Calculated properties

* V2Pd6Au (Fmmm): r²SCAN net magnetisation per formula unit 0.00 μB